Calculated properties

Task: estimate the r²SCAN result for the point defect Cl_i in GaPd9Sn2 in I4mm.
Answer: volume change on inserting one Cl atom 31.7 Å^3 and net cell magnetic moment change ΔM for one added Cl atom 0.00 Bohr magnetons